{"compound": "InSb₂S₄I", "space_group": "#12", "method": "r2SCAN+rVV10", "effective electron mass in the b direction [mₑ]": 0.19, "effective electron mass at 6° to the a direction [mₑ]": 0.43, "electron effective mass at 6° from the normal to the ab plane [mₑ]": 0.84}
{"compound": "TcCa₂KN₄", "space_group": "#31", "method": "r²SCAN", "effective electron mass in the b direction [mₑ]": 2.0, "effective mass of electrons along the crystallographic c axis [mₑ]": 2.2, "m_e*[100] [mₑ]": 28}
{"compound": "triclinic MoO₃·H₂O", "method": "r2SCAN+rVV10", "effective electron mass at 2° to the a direction [mₑ]": 2.8, "electron effective mass at 9° from [1−1−1] [mₑ]": 17, "electron effective mass at 2° from [01−1] [mₑ]": 24}
{"compound": "Cs4Rb3NaH8", "space_group": "R-3m", "method": "r2SCAN+rVV10", "conduction-band effective mass parallel to the ab plane [mₑ]": 0.46, "effective mass of electrons along the crystallographic c axis [mₑ]": 0.57}
{"compound": "Cs3NaSe2", "space_group": "Ibam", "method": "r2SCAN+rVV10", "m_e*[100] [mₑ]": 0.28, "effective electron mass in the b direction [mₑ]": 0.34, "effective mass of electrons along the crystallographic c axis [mₑ]": 0.37}
{"compound": "NiBa₂PoO₆", "space_group": "#12", "method": "r2SCAN+U", "effective electron mass in the b direction [mₑ]": 0.51, "effective electron mass at 19° to the a direction [mₑ]": 0.59, "electron effective mass at 19° from the normal to the ab plane [mₑ]": 0.83}
{"compound": "C₁₅H₁₂N₄", "space_group": "#2", "method": "r2SCAN+rVV10", "m_e* at 12° from the (010) plane normal [mₑ]": 2.1, "effective electron mass at 12° to the a direction [mₑ]": 5.9, "electron effective mass at 5° from the normal to the ab plane [mₑ]": 14}
{"compound": "TaNpSrO₆", "space_group": "#163", "method": "r²SCAN", "conduction-band effective mass parallel to the ab plane [mₑ]": 5.0}
{"compound": "Ag₂EuSiSe₄", "space_group": "#23", "method": "r2SCAN+rVV10", "effective electron mass in the b direction [mₑ]": 0.15, "m_e*[100] [mₑ]": 0.27, "effective mass of electrons along the crystallographic c axis [mₑ]": 0.40}
{"compound": "O₂F", "space_group": "#8", "method": "r2SCAN+rVV10", "electron effective mass at 5° from [101] [mₑ]": 0.77, "electron effective mass at 17° from [10−1] [mₑ]": 6.2}
{"compound": "ThPbNa₂Se₄", "space_group": "#10", "method": "r2SCAN+rVV10", "effective electron mass in the b direction [mₑ]": 0.66, "electron effective mass at 2° from [101] [mₑ]": 0.76, "effective mass of electrons in the [10−1] direction [mₑ]": 8.4}
{"compound": "Ca₂Br₃Cl", "space_group": "#12", "method": "r2SCAN+rVV10", "effective electron mass in the b direction [mₑ]": 0.72, "m_e* at 18° from the (100) plane normal [mₑ]": 0.81, "electron mass 18° off the c-axis [mₑ]": 1.1}
{"compound": "PuLiK₂Br₆", "space_group": "#14", "method": "r2SCAN+rVV10", "effective electron mass in the b direction [mₑ]": 25}
{"compound": "ZnCa₂BaO₄", "space_group": "#63", "method": "r²SCAN", "m_e*[100] [mₑ]": 0.35, "effective electron mass in the b direction [mₑ]": 1.2, "effective mass of electrons along the crystallographic c axis [mₑ]": 1.3}
{"compound": "RbCo2SnCl8", "space_group": "R-3", "method": "r2SCAN+U+rVV10", "conduction-band effective mass parallel to the ab plane [mₑ]": 1.5, "effective mass of electrons along the crystallographic c axis [mₑ]": 6.0}
{"compound": "C17H16O2S", "space_group": "P-1", "method": "r2SCAN+rVV10", "electron effective mass at 10° from [1−11] [mₑ]": 2.9, "electron effective mass at 20° from [110] [mₑ]": 18, "electron effective mass at 4° from [1−1−1] [mₑ]": 23}
{"compound": "Ba4ScWReO12", "space_group": "R3m", "method": "r²SCAN", "conduction-band effective mass parallel to the ab plane [mₑ]": 1.6}
{"compound": "Sr4Ce3NpN8", "space_group": "R-3m", "method": "r²SCAN", "conduction-band effective mass parallel to the ab plane [mₑ]": 3.7, "effective mass of electrons along the crystallographic c axis [mₑ]": 3.7}
{"compound": "NpNa₂TeO₇", "space_group": "#40", "method": "r²SCAN", "m_e*[100] [mₑ]": 14}
{"compound": "PtTl₂As₂S₆", "space_group": "#147", "method": "r2SCAN+rVV10", "conduction-band effective mass parallel to the ab plane [mₑ]": 0.72, "effective mass of electrons along the crystallographic c axis [mₑ]": 1.1}
{"compound": "Sr₂NiB₂O₆", "space_group": "#12", "method": "r2SCAN+U", "electron effective mass at 11° from the normal to the ab plane [mₑ]": 13, "effective electron mass at 11° to the a direction [mₑ]": 20, "effective electron mass in the b direction [mₑ]": 21}
{"compound": "C9H27Si3Sn", "space_group": "R32", "method": "r2SCAN+rVV10", "conduction-band effective mass parallel to the ab plane [mₑ]": 0.64, "effective mass of electrons along the crystallographic c axis [mₑ]": 2.5}
{"compound": "CaHCl₃", "space_group": "#14", "method": "r2SCAN+rVV10", "m_e* at 6° from the (100) plane normal [mₑ]": 6.2, "electron mass 6° off the c-axis [mₑ]": 6.7, "effective electron mass in the b direction [mₑ]": 7.4}
{"compound": "Ba2S3", "space_group": "I41md", "method": "r2SCAN+rVV10", "conduction-band effective mass parallel to the ab plane [mₑ]": 0.53, "effective mass of electrons along the crystallographic c axis [mₑ]": 24}